{"formula": "tetragonal MgIn2GeN4", "sg": "I-42m, no. 121", "xc": "r2SCAN+rVV10", "unit cell volume (16 atoms) [Å³]": 216.0}